Calculated properties

## Ti2WCo3Ge3 (Amm2)
HSEsol results
remark: another spin order may be lower
net moment: 3.03 μB per formula unit

## MnVF5 (C2/c)
r2SCAN+U results
total magnetic moment per formula unit: 7.0 μB

## Eu2InAlS5 (Cm)
r2SCAN+rVV10 results
remark: the magnetic order is undecided
total spin moment per formula unit: 13.99 μB

## Ti2Os (P-3m1)
LDA results
total spin moment per formula unit: 0.00 μB

## LiAgGa2O4 (P-3m1)
r2SCAN results
magnetic moment: 0.00 μB/formula unit

## BiSBr (Pmmn)
HSE06+D3 results
net moment per formula unit: 0.00 μB

## CsLiWO4 (I-4)
r2SCAN+rVV10 results
magnetic moment: 0.00 μB/formula unit

## Cu2CoAl3 (P4/mmm)
LDA (VWN) results
magnetic moment: 0.00 μB per formula unit

## SiNCl (Pca21)
rev-vdW-DF2 results
net magnetic moment: 0.00 μB/formula unit

## HgV3O7 (R-3)
PBE+U results
magnetic moment per formula unit: 0.00 μB

## KInSn2S6 (P-31m)
PBE results
magnetic moment: 0.00 μB per formula unit

## Bi2Pt3Te4 (P-3m1)
r2SCAN+D4 results
total spin moment per formula unit: 0.00 μB

## K2Si4O9 (C2)
r2SCAN results
magnetic moment per formula unit: 0.00 μB

## CeCuSi (P6_3/mmc)
r2SCAN results
remark: the magnetic order is undecided
total spin moment: 1.05 μB per formula unit

## Li2SrSiO4 (P3_121)
r2SCAN results
net magnetic moment: 0.00 μB per formula unit

## Cs2KMoBrCl5 (I4mm)
revTPSS results
remark: another spin order may be lower
magnetic moment per formula unit: 1.0 μB